Calculated properties

HSE06 with spin–orbit coupling predicts that Si0.4375Ge0.5625/Si0.875Sn0.125, pseudomorphic on Si(110) has a ΔE_c (Si0.875Sn0.125 relative to Si0.4375Ge0.5625) of -0.345 eV, a ΔE_v (Si0.4375Ge0.5625 relative to Si0.875Sn0.125) of 0.0750 eV, a calculated band gap E_g of Si0.4375Ge0.5625 of 0.640 eV and a calculated band gap E_g of Si0.875Sn0.125 of 0.370 eV.

r²SCAN gives Ir2Mg2PdSc5 (space group P4/mbm) a DOS at the Fermi level of 0.97 per eV per atom.

r²SCAN predicts that Hf3Mg2O8 (space group P4332) has a calculated E_g (direct) of 5.48 eV.

In experiments on HfO4Si (amorphous) at ambient pressure, the band gap is 6.0 eV. r²SCAN predicts that HfO4Si (space group I41/amd) (at 5 GPa) has a calculated band gap E_g of 6.1 eV.

r2SCAN with HSE06 band edges gives As on Ge's site in α-quartz GeO2 (space group P3121) a (+/-) defect level above the top of the valence band of 4.16 eV and a (+/-) defect level below the bottom of the conduction band of 1.31 eV.

r2SCAN+rVV10 gives C10H11NO3S (space group P-1) an elastic tensor component C45 of -1.8 GPa, an elastic tensor component C46 of 0.3 GPa and an elastic tensor component C56 of 0.3 GPa.

r²SCAN gives MgO3RbSc (space group Cmcm) a zz component of the Rb electric-field-gradient tensor in its principal axis system of 12.2 ×10²¹ V/m², a η_Q(Rb) of 0.01, an unsigned quadrupole coupling constant (QCC) of Rb of 39.4 MHz, a highest zero-field quadrupole resonance frequency of the Rb nuclei of 19.7 MHz, a zz component of the Mg electric-field-gradient tensor in its principal axis system of -0.23 ×10²¹ V/m² and a η_Q(Mg) of 0.39.

PET-OMat-S+D3(BJ) (machine-learned potential) predicts that As3Ga4Sb (space group P63mc) has an E_f of -0.2 eV atom⁻¹.

r2SCAN+U predicts that O12Pu3Tl5 (space group P-62m) has a size of the spin moment per plutonium atom with spin-orbit interaction included of 1.54 Bohr magnetons and a net spin magnetic moment including spin–orbit interaction of 4.67 μB per formula unit.

PBEsol gives AgIrS2 (space group R3m) an E_f of -0.2 eV atom⁻¹.

r2SCAN+rVV10 with HSE06 band edges predicts that P-43m Cu3NbS4(110) on P21/m PbTi3O7(100) has a ΔE_v (Cu3NbS4 relative to PbTi3O7) of 1.20 eV and a ΔE_c (Cu3NbS4 relative to PbTi3O7) of 0.49 eV.

r²SCAN predicts that Al4CeGe2Pt (space group R-3m) has a volume per atom of 20 Å³ per atom.

r²SCAN predicts that Pr11Ni4In9 (space group Cmmm) has a number of 5d electrons per praseodymium atom in filled states of 2.3, an occupied Pr 5d band centre relative to E_F of -1.83 eV, a number of 3d electrons per nickel atom in filled states of 8.9, an occupied Ni 3d band centre relative to E_F of -1.77 eV, a number of 5s electrons per indium atom in filled states of 1.2 and an occupied In 5s band centre relative to E_F of -5.59 eV.

r2SCAN+rVV10 predicts that the (001) surface of La3Y2ScTe6 (space group C2/m) (ending in half a plane of Sc over Te) has a surface energy per unit area of 0.9 J m-2.

HSE06 gives MgMnCm2O6 (space group P21/c) a calculated band gap E_g of 3.8 eV.

r2SCAN shifted to the HSE06 gap predicts that CuF8K2Rb (space group P2/m) has a n_∞ of 1.64, an optical dielectric constant of 2.68, a 589 nm refractive index of 1.71, an optical birefringence (λ → ∞) of 0.094, a birefringence (λ = 589 nm) of 0.104 and a direct absorption onset at α = 1 μm⁻¹ of 2.84 eV.